formula & space group & case & method & remark & result \\
\hline
Mg$_{14}$SiBi & Amm2 & - & DFT-r2SCAN & - & width of the hyperbolic region 0.00 eV; mean imaginary part of the interband dielectric function from 800 to 2500 nm 81 \\
Rb3Ce2NpS6 & C2/m & - & r²SCAN+rVV10 shifted to the HSE06 gap & - & calculated blueshift of the absorption onset from the bandgap 0.23 eV; energy at which direct absorption first reaches 10 per micrometre 2.94 eV; optical absorption coefficient for vertical transitions at a wavelength of 589 nm 0.00 per μm; theoretical maximum power conversion efficiency of a 0.5 μm thick solar cell from direct absorption 14.8 % \\
LaMg$_{5}$Sb$_{9}$Se$_{9}$S$_{11}$ (11-1) & Cm & - & DFT-r2SCAN & - & surface energy γ 0.21 J/m2 \\
RbMnP$_{2}$S$_{7}$ & C2 & - & r²SCAN+rVV10 & - & principal EFG component V$_{zz}$ at the Rb site 3.61 ×10²¹ V/m²; EFG asymmetry parameter η at the Rb site 0.68; absolute value of eQV_zz/h at the rubidium nucleus 11.7 MHz; max. NQR freq. (Rb) 6.26 MHz; principal EFG component V$_{zz}$ at the Mn site 2.33 ×10²¹ V/m²; EFG asymmetry parameter η at the Mn site 0.08 \\
K$_{2}$SrNb$_{6}$F$_{18}$ & R-3 & - & DFT-r2SCAN & - & principal EFG component V$_{zz}$ at the K site 1.09 ×10²¹ V/m²; EFG asymmetry parameter η at the K site 0.00; absolute value of eQV_zz/h at the potassium nucleus 1.58 MHz; max. NQR freq. (K) 0.792 MHz; principal EFG component V$_{zz}$ at the Sr site -0.091 ×10²¹ V/m²; EFG asymmetry parameter η at the Sr site 0.00 \\
AgMoO2(PO4) & P21/c & Ta on Mo's site, site 4e at 0.38 0.6 0.13 & DD-RSH-CAM & - & transition level ε(1−/0) measured from the VBM 2.02 eV; transition level ε(1−/0) measured down from the CBM 2.81 eV \\
C14H9ClN2O2 & P21 & - & r²SCAN+rVV10 & - & convex hull distance ΔE$_{hull}$ 320 meV per atom; energy of cohesion 5.29 eV per atom; D$_{calc}$ 1.58 g/cm3 \\
Cu$_{3}$GeSe$_{4}$ & I-42m & - & DFT-r2SCAN & - & bulk elastic modulus 72 GPa \\
CuGeSbTe & R3m & - & DFT (LDA) & - & average volume per atom 26.3 Å3/atom \\
SrCoAl$_{2}$ & Cmcm & - & DFT-r2SCAN & - & Im ε$_{inter}$ at ħω = 3 eV 9.9; Im ε$_{inter}$ at ħω = 5 eV 5.5 \\
TmTl2NaF6 & C2/m & - & DFT-r2SCAN & - & effective mass of electrons normal to the (100) plane 0.29 mₑ; conduction-band effective mass along b 0.77 mₑ; c-axis electron effective mass 0.77 mₑ \\
SrPtSn$_{3}$ & I4mm & - & DFT-r2SCAN & - & principal EFG component V$_{zz}$ at the Sr site 1.48 ×10²¹ V/m²; EFG asymmetry parameter η at the Sr site 0.00; absolute value of eQV_zz/h at the strontium nucleus 10.9 MHz; max. NQR freq. (Sr) 1.81 MHz \\
FeAlGe (105) & I4mm & - & DFT-r2SCAN & - & surface energy γ 1.35 J/m2 \\
LaLi2O2PrSe2 & No. 99 & - & DFT-HSE06 & 4f levels left out & calculated smallest direct band-gap energy E$_{g}$,dir 3.61 eV \\
HfPTe & Immm & - & DFT-r2SCAN & - & minimum P–P interatomic distance 2.24 Å; minimum Hf–P interatomic distance 2.68 Å; minimum Hf–Te interatomic distance 2.95 Å \\
CsK$_{2}$Ga$_{9}$ & I-4m2 & - & r²SCAN shifted to the HSE06 gap & - & calculated blueshift of the absorption onset from the bandgap 0.22 eV; energy at which direct absorption first reaches 10 per micrometre 0.76 eV; optical absorption coefficient for vertical transitions at a wavelength of 589 nm 61 per μm; theoretical maximum power conversion efficiency of a 0.5 μm thick solar cell from direct absorption 8.4 % \\